triclinic C$_{15}$H$_{18}$N$_4$ (P-1) by r²SCAN+rVV10 shifted to the HSE06 gap -> refractive index at 589 nm nearly normal to the ac plane 1.57, principal refractive index at 589 nm (37° from a) 1.86, principal index of refraction at λ = 589 nm with vibration direction 37° from c 3.61
monoclinic CaLa$_2$PtO$_6$ (P2$_1$/c) by r2SCAN meta-GGA -> abs(C$_Q$) for La 63.3 MHz, frequency of the uppermost La NQR line 13.5 MHz
orthorhombic Ag$_4$Al (Immm) by EAM (force field) -> lowest zone-center optical phonon frequency (negative if imaginary) 52.51 cm-1
monoclinic Ca$_2$Ge$_2$Si (C2/m) by r2SCAN meta-GGA -> reflectance trough wavelength 570 nm, reflectance at the dip 40 %
Zn2SiO4 (I-42d), (110) surface by r²SCAN+rVV10 -> surface energy 1.29 J/m^2
HfTa5Mo4 (P4/mmm) by r2SCAN meta-GGA -> modulus of rigidity 63.8 GPa, Young's modulus 174 GPa, ν 0.36, density 14.1 g/cm^3, bulk modulus (K) 207 GPa, universal anisotropy factor A$_U$ 0.56
monoclinic Y$_4$Bi$_2$TeSe (P2/m) by r²SCAN+rVV10 -> reflectivity (450 nm) 36 %, reflectivity (550 nm) 31 %, reflectivity (633 nm) 30 %, reflectivity (650 nm) 29 %
tetragonal TiCoPtAl (P4$_2$22) by r2SCAN meta-GGA -> calculated energy band gap 0.00 eV